Q: What does HSE06 + spin-orbit coupling give for electrons in CaMgO2 (Pnma)?
A: The highest power factor normalised by the relaxation time at 300 K is 2.7 ×10¹⁰ W/(m K² s) and the highest power factor normalised by the relaxation time at 900 K is 15 ×10¹⁰ W/(m K² s).

Q: What does r2SCAN give for HfRh (Pm-3m)?
A: The modulus of elasticity in shear is 20.2 GPa, the E-modulus is 58.5 GPa, the Poisson's coefficient ν is 0.45, the crystal density is 13.6 g/cm3, the hydrostatic bulk modulus is 190 GPa and the elastic anisotropy index Aᵁ is 25.

Q: What does PBEsol+DMFT give for CrRhTe (Cmcm) (at 4 GPa)?
A: The largest lasting magnetic moment of any d shell in the paramagnetic regime is 0.384 μ_B, the largest instantaneous d-shell moment m_inst is 2.142 μ_B and the quasiparticle mass enhancement 1/Z is 1.371.

Q: What does r2SCAN give for SrAlO(BO3) (Pccn)?
A: The K/G is 3.12, the longitudinal acoustic velocity is 5.48 km/s, the shear sound velocity is 2.60 km/s, the average elastic wave velocity vm is 2.92 km/s, the θD is 369 K and the κL,min is 1.1 W/(m·K).